Simulation summary

InPb2Cl5 in I4/mcm, no. 140 by r²SCAN+rVV10 -> strongest Raman mode frequency 209 cm-1, absolute Raman efficiency of the dominant line at wavenumbers greater than 50 cm⁻¹ 632.2 10⁻⁹ per cm and steradian, differential Raman cross-section per unit volume summed over all non-LO lines above 50 cm⁻¹ 1669.7 10⁻⁹ per cm and steradian, area of the strongest Raman peak normalized to the total area above 50 cm⁻¹ (LO phonons omitted) 38 %, maximum zone-center phonon frequency without the nonanalytic correction 218 cm-1